First-principles data

Mg3Zn3P4 (P-43m) / PBEsol / unit cell volume (10 atoms): 191.4 Å³
bcc In / PBEsol / unit cell volume (2 atoms): 51.62 Å³
Ca3Pd2Au (Cmmm) / r2SCAN / unit cell volume (12 atoms): 266.5 Å³ / volume per atom: 22.21 Å³
YBiV2O8 (I-4m2) / r2SCAN / unit cell volume (Z = 2): 331.4 Å³ / volume per atom: 13.81 Å³
Ba2OsO6 (P-3m1) / PBEsol / unit cell volume: 124.8 Å³ / number of atoms in the cell: 9
MgCuAl (P-62m) / HSE06 / unit cell volume (9 atoms): 148.9 Å³
CsRbAgCl3 (P21/m) / r2SCAN+rVV10 / unit cell volume: 425.4 Å³ / number of formula units Z: 2
Nb2RhAl3 (P63/mmc) / r2SCAN / unit cell volume (Z = 2): 184.9 Å³
Sn2S3Se (Cm) / rev-vdW-DF2 (remark: doubtful: it relaxed to a cell whose proportions differ from the given one's by over 8%) / unit cell volume: 286.5 Å³ / number of formula units Z: 2
Zn2SnSiO6 (R3) / vdW-DF / unit cell volume (hexagonal axes): 319.6 Å³ / number of formula units Z: 3
Ti5NiBSi2 (Amm2) / CHGNet 0.3.0 (machine-learned potential) / unit cell volume (18 atoms): 250.1 Å³ / volume per atom: 13.89 Å³
HoInCl6 (R-3) / r2SCAN+rVV10 / unit cell volume (hexagonal axes): 610.1 Å³ / number of atoms in the cell: 24
HoCoGe3 (I4mm) / r2SCAN / unit cell volume: 172.9 Å³ / number of formula units Z: 2
VW3 (Cmmm) / optB88-vdW / unit cell volume: 123.8 Å³ / number of formula units Z: 2
KY2CuSe4 (Cmcm) / r2SCAN / unit cell volume: 820.2 Å³ / number of formula units Z: 4
PtPd2In3 (P4/mmm) / r2SCAN / unit cell volume (6 atoms): 105.1 Å³